Computed values

Calculations on Ni2TiSi (space group P6_3/mmc) with r2SCAN yield a formation energy per atom of -0.70 eV per atom. Calculations on MgZnSe2 (space group Pmn21) with r2SCAN+D3(BJ) (remark: doubtful: it includes the strain energy of another functional's geometry) yield a formation energy per atom of -1.13 eV per atom. Calculations on La2Au2SnSi (space group P3m1) with r2SCAN yield a formation energy per atom of -0.90 eV per atom. Calculations on La5Sn3N (space group P6_3/mcm) with r2SCAN yield a formation energy per atom of -1.06 eV per atom. Calculations on YPo3 (space group Cmcm) with rev-vdW-DF2 yield a formation energy per atom of -0.75 eV per atom. Calculations on Ti3AsN2 (space group P63/mmc) with r2SCAN yield a formation energy per atom of -1.55 eV per atom. With vdW-DF3-opt2, we obtain for B1 rubidium chloride a formation energy per atom of -2.13 eV per atom. Experimentally, it has a formation enthalpy of -430.5 kJ/mol (298 K). With r2SCAN, we obtain for LiNpN2 (space group I41/amd) a formation energy per atom of -1.27 eV per atom. Calculations on K2LaNpTe4 (space group P2/m) with r2SCAN+rVV10 yield a formation energy per atom of -1.59 eV per atom. Calculations on RhPdAgSn (space group F-43m) with r2SCAN yield a formation energy per atom of -0.30 eV per atom. With r2SCAN, we obtain for CaCuZnMnSe4 (space group P3m1) a formation energy per atom of -1.04 eV per atom. With optPBE-vdW, we obtain for WMo4Rh5 (space group P4/mmm) a formation energy per atom of -0.18 eV per atom. Calculations on lanthanum sulfide (La2S3) (space group Ia-3) with r2SCAN+rVV10 yield a formation energy per atom of -2.46 eV per atom. Experiment gives La2S3 (phase not stated) a formation enthalpy of -2.5337 eV/atom (298 K). With r2SCAN, we obtain for BaY2Si3O10 (space group P21/m) a formation energy per atom of -3.44 eV per atom. With HSE06+D3(BJ), we obtain for ZrTiSe2Te2 (space group P3m1) a formation energy per atom of -1.16 eV per atom. Calculations on In2Ga3P3Se3 (space group Pmm2) with SCAN+rVV10 (remark: doubtful: it includes the strain energy of another functional's geometry) yield a formation energy per atom of -0.49 eV per atom. Calculations on Na2CdBr4 (space group Cmmm) with r2SCAN yield a formation energy per atom of -1.60 eV per atom. Calculations on MoNi3 (space group Pmmn) with r2SCAN yield a formation energy per atom of -0.05 eV per atom. With r2SCAN, we obtain for TlAg2Ga3Al4S12 (space group P2_1) a formation energy per atom of -0.94 eV per atom. Calculations on MnNi3Cu4 (space group C2/m) with r2SCAN yield a formation energy per atom of -0.01 eV per atom. With SevenNet-0 (machine-learned potential), we obtain for Pd3Sn (space group P6_3/mmc) a formation energy per atom of -0.49 eV per atom. With PET-OMAD-S (machine-learned potential), we obtain for MoAl5 (space group P321) a formation energy per atom of -0.23 eV per atom. Calculations on indium hydroxide (In(OH)3) (space group R-3) with r2SCAN+D4 yield a formation energy per atom of -1.40 eV per atom. Experiment gives In(OH)3 (Im-3) a formation enthalpy of -895 kJ/mol (298 K). Calculations on Na3Mn2ZrTe6 (space group C2/m) with r2SCAN+rVV10 yield a formation energy per atom of -0.88 eV per atom.